{"formula": "CdBr2 on WSe2", "xc": "r²SCAN+rVV10 with HSE06 band edges", "electron barrier from the lower sheet into the upper [eV]": -0.0133}
{"formula": "MoSTe on ZrSeS", "xc": "r²SCAN+rVV10 with HSE06 band edges", "remark": "unreliable, as it has next to no gap", "electron barrier from the lower sheet into the upper [eV]": 1.19}
{"formula": "monolayer LaOCl stacked on monolayer PbFI", "xc": "r²SCAN+rVV10 with HSE06 band edges", "electron barrier from the lower sheet into the upper [eV]": 2.06}